Calculated properties

- K2Ti5O8N2 [C2/m]: r²SCAN cell volume (Z = 2) 421.6 Å³
- Sc2HfIn3 [P4/mmm]: DFT-LDA cell volume (Z = 1) 122.3 Å³
- FeIr2Rh [Pmm2]: GGA-PBEsol (remark: not the ground state) cell volume 53.00 Å³, number of formula units Z 1
- FeRh [Pmma]: SevenNet-0 (machine-learned potential) (remark: not the ground state) cell volume 53.64 Å³, number of formula units Z 2